BeSnAsP (I2_12_12_1), missing beryllium atom / r2SCAN with HSE06 band edges / transition level above valence band (+2/+1) 0.23 eV / transition level below conduction band (+2/+1) 1.14 eV
Lu3B5O12 (Pmna), Be on B's site, site 8i at 0.2 0.47 0.85 / DFT-HSE06 (remark: further charges may be stable) / transition level above valence band (0/-1) 0.79 eV / transition level below conduction band (0/-1) 6.38 eV
KSb (P21/c), Te on Sb's site, site 4e at 0.32 0.6 0.29 / DFT-HSE06 / transition level above valence band (+1/0) 0.69 eV / transition level below conduction band (+1/0) 0.54 eV / transition level above valence band (0/-1) 0.96 eV / transition level below conduction band (0/-1) 0.27 eV
monoclinic Ga2O3, complex of a carbon atom occupying an oxygen lattice site and a carbon atom occupying an oxygen lattice site / PBE0 / transition level above valence band (+2/+1) 3.23 eV / transition level above valence band (+1/-1) 3.31 eV / transition level above valence band (-1/-2) 3.87 eV
BaZrO3 (R-3c), dysprosium atom occupying a barium lattice site / DFT-HSE06 (remark: further charges may be stable; 4f levels left out) / transition level above valence band (+1/0) 4.70 eV / transition level below conduction band (+1/0) 0.00 eV
BN (F-43m), complex of a hydrogen interstitial defect and a carbon atom occupying a boron lattice site / DFT-HSE06 / transition level above valence band (+2/+1) 1.53 eV / transition level below conduction band (+2/+1) 4.27 eV / transition level above valence band (+1/0) 2.60 eV / transition level below conduction band (+1/0) 3.20 eV / transition level above valence band (0/-2) 5.61 eV / transition level below conduction band (0/-2) 0.18 eV
BaGeSiS4 (P2_1/m), hydrogen interstitial defect / r2SCAN+rVV10 with HSE06 band edges / transition level above valence band (+1/-1) 1.83 eV / transition level below conduction band (+1/-1) 1.57 eV
1T-PtS2, missing sulfur atom / r2SCAN+rVV10 with HSE06 band edges / transition level above valence band (0/-1) 0.82 eV / transition level below conduction band (0/-1) 0.40 eV
α-SnSe (Pnma), fluorine atom occupying a selenium lattice site / r2SCAN+rVV10 with HSE06 band edges (remark: further charges may be stable) / transition level above valence band (+1/0) 1.04 eV / transition level below conduction band (+1/0) 0.00 eV
Zn2BeO3 (Imm2), missing oxygen atom, site 2b, x/a = 0, y/b = 0.5, z/c = 0.3 / DFT-HSE06 (remark: further charges may be stable) / transition level above valence band (+2/+1) 2.10 eV / transition level below conduction band (+2/+1) 1.47 eV / transition level above valence band (+1/0) 2.16 eV / transition level below conduction band (+1/0) 1.41 eV
In4Se3 (Pnnm), chlorine atom occupying a selenium lattice site, 4g (0.34, 0.42, 0) / r2SCAN+rVV10 with HSE06 band edges / transition level above valence band (+1/0) 0.59 eV / transition level below conduction band (+1/0) 0.00 eV
Li4Ca2MgSi2N6 (C2/m), P on Si's site / r2SCAN with HSE06 band edges (remark: further charges may be stable) / transition level above valence band (+1/-1) 3.55 eV / transition level below conduction band (+1/-1) 1.04 eV